Calculated properties

vdW-DF-cx predicts that tetragonal SrAg₂GaGe (space group I4mm) has a unit cell volume (Z = 2) of 213.5 Å³ and a volume per atom of 21.35 Å³.
DFT-HSE06 predicts that cubic platinum monogermanide (PtGe) (space group P2₁3) has a unit cell volume of 129.7 Å³ and a number of formula units Z of 4.
DFT-r2SCAN predicts that orthorhombic Rb₂Sr₂TiNb₂O₁₀ (space group Ccc2) has a unit cell volume of 964.9 Å³ and a number of formula units Z of 4.
optB88-vdW gives Rb2SeBr4I2 (space group C2/m) a unit cell volume of 648.4 Å³ and a number of formula units Z of 2.